Calculated properties

Within GGA-PBEsol, Pd3NiCo4Fe2 (space group P1, No. 1) is found to have a volume of the conventional unit cell of 119.7 Å³ and a number of formula units Z of 1.
Within rMS-RPBEl, ScNa2SbSe4 (space group P2/m, No. 10) is found to have a unit-cell volume (8 atoms) of 203.9 Å³ and a volume per atom of 25.49 Å³.
Within GGA-PBEsol, alpha-SnTe is found to have a volume of the unit cell (hexagonal axes) of 186.4 Å³, a number of formula units Z of 3 and a volume per atom of 31.07 Å³.
GaRhNb (space group P63/mmc, No. 194) was studied in r²SCAN, where its unit cell volume equals 90.36 Å³, its number of atoms in the cell equals 6 and its volume per atom equals 15.06 Å³.
Within HSE, BiBaNa (space group P-62m, No. 189) is found to have a unit cell volume of 333.9 Å³ and a number of atoms in the cell of 9.
HfCuKSe3 (space group Cmcm, No. 63) was studied in GGA-PBE, where its volume of the unit cell equals 593.3 Å³ and its number of formula units Z equals 4.
Within EAM (force field), AgAl3 (space group Pm-3m, No. 221) is found to have a unit cell volume of 66.79 Å³, a number of atoms in the cell of 4 and a volume per atom of 16.70 Å³.
BiS2 (space group P21/m, No. 11) was studied in r2SCAN+rVV10, where its cell volume V equals 295.9 Å³ and its number of formula units Z equals 4.
Within r2SCAN+D3(BJ)-ATM, Au2RbCsO4 (space group Amm2, No. 38) is found to have a volume of the unit cell of 363.2 Å³ and a number of atoms in the cell of 16.
RhLi3 (space group Fm-3m, No. 225) was studied in r²SCAN, where its cell volume (Z = 4) equals 214.2 Å³.
Within r2SCAN+rVV10, C10H15NO (space group P21, No. 4) is found to have a cell volume V of 430.4 Å³, a number of atoms in the cell of 54 and a volume per atom of 7.970 Å³.
RhNiAs6 (space group C2/m, No. 12) was studied in r²SCAN, where its volume of the unit cell equals 598.1 Å³, its number of formula units Z equals 4 and its volume per atom equals 18.69 Å³.
Within GGA-PBEsol, LiCsSe (space group P4/nmm, No. 129) is found to have a volume of the unit cell (6 atoms) of 167.2 Å³.
Within r²SCAN, BeK2Br4 (space group P21/m, No. 11) is found to have a conventional cell volume of 437.2 Å³ and a number of atoms in the cell of 14.
Within r²SCAN, CaSc2HfO6 (space group R3) is found to have a cell volume V (hexagonal axes, 30 atoms) of 373.5 Å³.
LiAg3HfSe4 (space group P-43m) was studied in LDA+U, where its conventional cell volume (Z = 1) equals 216.5 Å³.